Computed values

At the DFT-HSE06 level, Ra2SrF6 (Immm) shows a computed band-gap energy of 7.98 eV.
According to r2SCAN+rVV10, Sn4GaSb5 (R3m) has a distance to the convex hull of 125 meV/atom, a cohesive energy of 3.02 eV/atom, a theoretical density of 5.10 g cm⁻³ and a heat of formation with spin-orbit effects included of 0.075 eV/atom.